Computed values

At the r2SCAN level, ScCd7 (Cmcm) shows a Sc-site V$_{zz}$ of -0.78 ×10²¹ V/m², a Sc quadrupolar asymmetry parameter η$_{Q}$ of 0.11, a size of the Sc NMR quadrupolar coupling C$_{Q}$ of 4.13 MHz and a highest zero-field quadrupole resonance frequency of the Sc nuclei of 0.885 MHz. At the r2SCAN level, InRhZr$_{6}$ (R$\bar{3}$, #148) shows a C11 of 158 GPa, a C12 of 48.6 GPa, a C13 of 72.5 GPa, a C33 of 181 GPa, a C44 of 45.5 GPa and a C14 of 11.9 GPa. According to r2SCAN, an YNi/GaN(0001) stack has an interface energy per unit area of 0.02 J/m². According to HSE06, PtNpPH (P3m1, #156) has a calculated band gap of 0.0 eV.